Computed values

| Compound | Symmetry | System | Theory | Remark | Result |
|---|---|---|---|---|---|
| PScSeZr(11-20) | R3m | 5.5 Å film | HISS | - | near-Fermi-level density of states (DOS, window half-width ≈ 0.2 eV) 0.481 states/eV per atom |
| Ir4Sr3Zn4 | I-43m | - | DFT-r2SCAN | - | −ε′/ε″ (633 nm) 0.53; opaque-surface solar absorptance α_sol 38 %; luminous transmittance of a 10 nm thick film 30 %; average interband ε₂ between 800 and 2500 nm 43 |
| Al2Co3 | P4/mmm | - | optPBE-vdW | - | highest spin magnetic moment among all atomic sites 1.795 μB |
| GeS2Sn | Pm | - | rev-vdW-DF2 | doubtful: the gap is so narrow that the bands may be crossed or inverted | calculated bandgap energy 0.1 eV |
| As4GeMg2Sn | I-4 | - | DFT-HSE06 | - | cell parameter a 6.026 angstrom; unit-cell parameter c 11.54 angstrom; ρ_calc 4.278 g/cm^3; average nearest-neighbor distance ⟨dNN⟩ 2.507 angstrom |
| AlAu6La2 | P-3m1 | - | DFT-r2SCAN | - | Hill shear modulus 23.31 GPa; isotropic Young's modulus in the Voigt–Reuss–Hill (VRH) scheme 64.80 GPa; elastic tensor component C11 122.0 GPa; elastic tensor component C12 71.56 GPa; elastic tensor component C13 93.29 GPa; elastic tensor component C33 136.5 GPa |
| Cl2CuK | I-42d | +0.75% biaxial strain in the (001) plane | DFT-PBEsol | - | lowest optical phonon frequency at Γ (imaginary shown as negative) 53.56 cm⁻¹; orientationally averaged electronic relative permittivity εr,∞ 3.482; long-wavelength refractive index n∞ averaged over polarisation directions 1.866 |
| GeIrS | P21/c | - | DFT-r2SCAN | - | maximum phonon frequency 371 cm⁻¹; phonon band center 228 cm⁻¹; Debye temperature from the first moment of the phonon density of states 438 K; largest phonon DOS gap 8 cm⁻¹; zero-point energy 42.5 meV/atom; specific heat at constant volume at 298 K 0.225 J/g·K |
| AgCo2Cu | R-3m | spins up-up-down-down | DFT-PBEsol | - | magnetization M 0.0 Bohr magnetons per atom |
| Br4CsOU | C2/m | - | r2SCAN+rVV10 | - | energy above the convex hull 0.0 meV/atom; cohesive energy (E_coh) 4.32 eV per atom; ρ_calc 5.26 g/cm^3; formation energy with SOC -2.119 eV per atom |
| La4Si2O7Se3 | I41/amd | O vacancy, site 16h at 0 0.03 0.17, in the growth that favours it most | r2SCAN with HSE06 band edges | further charges may be stable | formation energy at the VBM for charge state +2 -1.15 eV; formation energy at the VBM for charge state +1 0.60 eV; formation energy at the VBM for charge state 0 1.54 eV |
| Ba8Sb5Cl | I-4 | - | r2SCAN+rVV10 | - | average volume per atom 40 Å^3/atom |
| CaO2Zn | Pna21 | - | DFT-r2SCAN | - | stiffness coefficient c11 145 GPa; stiffness coefficient c12 117 GPa; stiffness coefficient c13 85.7 GPa; stiffness coefficient c22 148 GPa; stiffness coefficient c23 98.9 GPa; stiffness coefficient c33 78.5 GPa |
| AsLiSe2 | Cc | Se vacancy defect, site 4a at 0.01 0.26 0.52, in the growth that favours it most | r2SCAN with HSE06 band edges | further charges may be stable | formation energy at the VBM for charge state +2 -0.18 eV; formation energy at the VBM for charge state +1 0.32 eV; formation energy at the VBM for charge state 0 1.45 eV |
| BaMgCu2 | P63/mmc | - | DFT-r2SCAN | - | stiffness coefficient c11 71.7 GPa; stiffness coefficient c12 43.8 GPa; stiffness coefficient c13 18.0 GPa; stiffness coefficient c33 57.1 GPa; stiffness coefficient c44 9.9 GPa |
| MgPd4Sc2Sn(11-20) | R-3m | 4.6 Å film | HISS | - | calculated bandgap energy 0.0 eV |
| MgAlO(PO4) | P21/c | electrons | r2SCAN + spin-orbit coupling | - | thermopower at 900 K for a doping level of 1e+18 cm⁻³ -545 μV K⁻¹; thermopower at 900 K for a doping level of 1e+19 cm⁻³ -348 μV K⁻¹; thermopower at 900 K for a doping level of 1e+20 cm⁻³ -165 μV K⁻¹ |
| thallium astatide (TlAt) | Fm-3m | - | DFT-PBEsol | - | orientationally averaged electronic relative permittivity εr,∞ 8.252; long-wavelength refractive index n∞ averaged over polarisation directions 2.873; birefringence (ne − no) 0.000 |
| Ti4In5Al | P4/m | - | DFT-r2SCAN | - | Vzz(Ti) -2.57 ×10²¹ V/m²; (Vxx − Vyy)/Vzz at the Ti site 0.89; unsigned quadrupole coupling constant (QCC) of Ti 15.4 MHz; highest nuclear quadrupole resonance frequency of titanium 3.01 MHz; Vzz(Al) -2.43 ×10²¹ V/m²; (Vxx − Vyy)/Vzz at the Al site 0.00 |
| La2O2Zn | I4/mmm | - | vdW-DF3-opt1 | - | near-Fermi-level density of states (DOS, window half-width ≈ 0.2 eV) 0.543 states/eV per atom |
| O6PaTaV | P-31c | - | DFT-HSE06 | - | calculated bandgap energy 2.5 eV |
| CaHfO8V2 | I-4m2 | at 300 K | DFT-r2SCAN | - | lattice contribution to the thermal conductivity parallel to a 4.4 W/(m·K); LTC along the b-axis 4.4 W/(m·K); c-axis phonon thermal conductivity kph 5.0 W/(m·K) |
| Co2InNi2U | Pm | - | SevenNet-0 (machine-learned potential) | - | formation energy -0.2 eV per atom |
| Sc2SiO5 | I41/amd | - | r2SCAN + spin-orbit coupling | - | magnitude of the valence-band spin splitting 0.00 meV; linear spin-splitting coefficient for holes 0.00 eV Å; energy separation of the spin-split conduction bands 0.00 meV; k-linear conduction-band spin-splitting coefficient 0.00 eV Å |
| Cl4NpO2Tl2 | C2/m | Mössbauer hyperfine parameters of 237Np | DFT-r2SCAN | - | chemical isomer shift of neptunium with respect to NpAl2 -44 mm/s |
| CaNb8O32Pr7 | C2 | - | DFT-r2SCAN | - | ρ_calc 5.81 g/cm^3; decomposition energy (negative if stable) 28 meV/atom |
| C12H17NO6 | P21 | - | r2SCAN+rVV10 | - | occupation n_2p per C atom 2.7; VBM-referenced center of mass of the occupied C 2p partial DOS -4.46 eV; occupation n_1s per H atom 0.6; VBM-referenced center of mass of the occupied H 1s partial DOS -5.45 eV; occupation n_2p per O atom 4.7; VBM-referenced center of mass of the occupied O 2p partial DOS -3.35 eV |
| KNiO9P3 | R3 | at 300 K | r2SCAN+U | - | κL along a in a single 100 nm grain 1.9 W/(m·K); lattice thermal conductivity κL of an individual 100 nm crystallite along the b axis 1.9 W/(m·K); grain-interior phonon thermal conductivity parallel to c at 100 nm grain size 3.7 W/(m·K) |
| CaMgGe2O6 | C2/c | - | DFT-r2SCAN | - | Vzz(Ca) 3.07 ×10²¹ V/m²; (Vxx − Vyy)/Vzz at the Ca site 0.80; unsigned quadrupole coupling constant (QCC) of Ca 3.03 MHz; highest nuclear quadrupole resonance frequency of calcium 0.605 MHz; Vzz(Mg) -3.25 ×10²¹ V/m²; (Vxx − Vyy)/Vzz at the Mg site 0.05 |
| C6H16ClN | P31c | - | rVV10 | without LO-TO splitting | ω_max(Γ) 3040 cm⁻¹ |
| Hf2SnSe6 | P-31m | sheet, 3 layers | HSE06+D3 | - | cleavage energy Ecl 0.2 J/m^2 |
| P63/mmc Pm(0001) on Cm ScAl3N4(010) [wurtzite (11-20)] | - | - | r2SCAN+rVV10 | - | shortest nearest-neighbour distance across the interface 2.26 angstrom; interfacial dipole energy 0.27 eV |